DFT results

NiPtGeSi (space group P21/m)
functional: GGA-PBEsol
volume of the unit cell: 112.7 Å³
number of formula units Z: 2
volume per atom: 14.08 Å³

K-Bi-Pb compound K2BiPb3 (space group R-3m)
functional: GGA-PBEsol
unit cell volume (hexagonal axes, Z = 3): 619.0 Å³

Fe-Pt-Ni compound Fe2Pt2Ni7 (space group C2/m)
functional: r²SCAN
unit-cell volume (Z = 2): 259.1 Å³

silver chromium fluoride Ag2CrF8 (space group P-1)
functional: r²SCAN
unit cell volume: 139.7 Å³
number of formula units Z: 1

scandium yttrium oxide Sc5YO9 (space group P31m)
functional: r2SCAN+D3(BJ)
cell volume (15 atoms): 169.4 Å³

O1-nickel dioxide (space group P-3m1)
functional: r2SCAN+D3(BJ)
cell volume V: 29.26 Å³
number of formula units Z: 1
volume per atom: 9.754 Å³

yttrium gallium phosphide YGaP2 (space group P-4m2)
functional: PET-MAD-S 1.6 (machine-learned potential)
cell volume V (4 atoms): 102.2 Å³
volume per atom: 25.54 Å³

terbium iron germanide TbFe6Ge4 (space group P-6m2)
functional: GGA-PBE
unit-cell volume (11 atoms): 157.5 Å³

iron hafnium fluoride FeHfF6 (space group R-3)
functional: MACE-MPA-0 (machine-learned potential)
cell volume V (hexagonal axes, Z = 3): 418.4 Å³

AlPTe4 (space group P-42c)
functional: r2SCAN+rVV10
unit cell volume: 417.7 Å³
number of atoms in the cell: 12

Sb2B2P3As (space group P3m1)
functional: HSE06
cell volume (Z = 1): 144.5 Å³

La-Hf-Cu compound LaHfCu10 (space group Pmmm)
functional: r²SCAN
cell volume V: 173.6 Å³
number of formula units Z: 1

B2NSb (space group R3m)
functional: GGA-PBE
unit cell volume (hexagonal axes): 148.9 Å³
number of atoms in the cell: 12

Y-Au compound YAu2 (space group I4/mmm)
functional: r²SCAN
unit cell volume: 125.2 Å³
number of formula units Z: 2

strontium bismuth niobium oxide Sr2BiNbO6 (space group C2/m)
functional: GGA-PBEsol
cell volume (Z = 2): 291.6 Å³
volume per atom: 14.58 Å³

CuCoSnS4 (space group Imma)
functional: r²SCAN
conventional cell volume: 499.0 Å³
number of atoms in the cell: 28
volume per atom: 17.82 Å³